Calculated properties

1. alpha-strontium carbodiimide: r2SCAN meta-GGA magnetic moment per formula unit 0.00 μB
2. TiTaFeCo in F-43m: r2SCAN meta-GGA (remark: another spin order may be lower) magnetic moment per formula unit 1.82 μB